Computed values

1. InGaN2 in Cm, no. 8: DFT (r2SCAN) unit cell volume 214.1 Å³, number of formula units Z 4
2. Rh5Al3 in Cmmm: r²SCAN+SOC unit cell volume 216.3 Å³, number of atoms in the cell 16
3. CaBi2 in Cmcm, no. 63: SCAN unit cell volume 364.9 Å³, number of formula units Z 4, volume per atom 30.41 Å³
4. ordered LaOBr0.5I0.5 in P4mm, no. 99: r²SCAN+D3(BJ)-ATM unit cell volume (6 atoms) 145.2 Å³